First-principles data

DFT-r2SCAN run on CoOs3As8 (space group #12), interstitial H atom (H_{i}) (remark: in a cell of 12 atoms) finished: binding energy (BE) of one additional H atom = -0.85 eV, effective volume of one added hydrogen atom = 4.1 Å^3